DFT results

Q: What does PBE+D3(BJ) give for WAsBr (P63mc)?
A: The cell volume V (Z = 2) is 118.6 Å³.

Q: What does GFN1-xTB (tight binding) give for GeSi (P63/mmc)?
A: The unit cell volume is 74.32 Å³, the number of formula units Z is 2 and the volume per atom is 18.58 Å³.

Q: What does r2SCAN+D4 give for PtTe (R-3m)?
A: The cell volume V (hexagonal axes) is 276.4 Å³, the number of atoms in the cell is 12 and the volume per atom is 23.03 Å³.

Q: What does r2SCAN+SOC give for Pt2Zr (Immm)?
A: The conventional cell volume (6 atoms) is 104.6 Å³.

Q: What does PET-OMat-S (machine-learned potential) give for AlCu4InSc6 (Fmmm)?
A: The unit cell volume is 888.6 Å³ and the number of atoms in the cell is 48.

Q: What does r2SCAN+U give for Co2Fe6V3O16(PO4) (C2)?
A: The unit cell volume (64 atoms) is 761.6 Å³ and the volume per atom is 11.90 Å³.

Task: estimate the r2SCAN+rVV10 result for S4Sc4Se (Cm).
Answer: unit cell volume 355.0 Å³ and number of formula units Z 2

Task: estimate the r2SCAN result for Te5O4F22 (I41/a).
Answer: conventional cell volume 1887 Å³ and number of atoms in the cell 124

Task: estimate the SevenNet-l3i5 (machine-learned potential) result for Fe2O5Sr3 (Immm).
Answer: cell volume 301.1 Å³ and number of atoms in the cell 20

Task: estimate the PET-OMat-S (machine-learned potential) result for In2La6N (Fm-3m).
Answer: volume of the unit cell 1090 Å³ and number of atoms in the cell 36

Task: estimate the PBE result for In4P3As (P-4m2).
Answer: unit cell volume 217.6 Å³ and number of atoms in the cell 8

Task: estimate the r2SCAN result for Ge2As2O7 (P-1).
Answer: unit cell volume (44 atoms) 710.2 Å³

Q: What does PBEsol+D3(BJ)+U give for SSeTe2Zn4 (I-42m)?
A: The unit cell volume is 367.8 Å³, the number of atoms in the cell is 16 and the volume per atom is 22.99 Å³.

Q: What does r2SCAN give for GeNi (Pm-3m)?
A: The volume of the unit cell is 25.37 Å³ and the number of atoms in the cell is 2.

Task: estimate the PBEsol result for Be2CdTe6Zn3 (P3m1).
Answer: unit cell volume 322.9 Å³ and number of formula units Z 1

Q: What does MACE-MPA-0 (machine-learned potential) give for NiSb3Sc5 (P63/mcm)?
A: The unit cell volume is 382.8 Å³ and the number of atoms in the cell is 18.

Q: What does MACE-MPA-0 (machine-learned potential) give for IrPt (Pm-3m)?
A: The unit cell volume is 31.28 Å³ and the number of atoms in the cell is 2.

Task: estimate the HSE06 result for Ba2CrO5SSb (I4mm).
Answer: conventional cell volume (20 atoms) 293.4 Å³

Q: What does PET-OMAD-S (machine-learned potential) give for BCa2Co2Si (Immm)?
A: The volume of the conventional unit cell (Z = 2) is 207.7 Å³.

Q: What does SevenNet-l3i5 (machine-learned potential) give for Al2As3GaIn3Sb3 (P31m)?
A: The unit cell volume (12 atoms) is 357.7 Å³ and the volume per atom is 29.81 Å³.

Task: estimate the MACE-MPA-0 (machine-learned potential) result for BInP2 (R3m).
Answer: cell volume V (hexagonal axes, Z = 3) 219.3 Å³

Task: estimate the GFN1-xTB (tight binding) result for Si3C5 (P3m1).
Answer: cell volume V (8 atoms) 79.44 Å³

Task: estimate the r2SCAN result for B2K4LiNaP4 (Cm).
Answer: cell volume (24 atoms) 619.7 Å³

Q: What does optB86b-vdW give for TaNb4P5 (C2/m)?
A: The unit-cell volume is 328.0 Å³ and the number of formula units Z is 2.

Q: What does PBEsol give for Pd2Sc3 (P4/mmm)?
A: The conventional cell volume (Z = 2) is 187.1 Å³.

Q: What does rSCAN give for O2Ti (P3121)?
A: The conventional cell volume is 177.5 Å³ and the number of formula units Z is 3.

Task: estimate the r2SCAN result for Fe5Sb4Ta4 (P-43m).
Answer: unit cell volume 213.6 Å³, number of formula units Z 1 and volume per atom 16.43 Å³

Q: What does PET-OMat-S (machine-learned potential) give for AlB3Bi2P2 (Cmm2)?
A: The volume of the unit cell (Z = 2) is 293.8 Å³.

Q: What does r2SCAN give for CuSi31Y16 (Fmm2)?
A: The unit-cell volume is 3656 Å³ and the number of atoms in the cell is 192.

Q: What does N12 give for Cl3CsRb2 (P-3m1)?
A: The unit cell volume (6 atoms) is 229.9 Å³.

Task: estimate the PBEsol result for In7P4Sb3 (R3m).
Answer: unit cell volume (hexagonal axes, Z = 3) 1226 Å³

Task: estimate the r2SCAN+rVV10 result for C9H22ClNO6 (P-1).
Answer: unit-cell volume (78 atoms) 594.4 Å³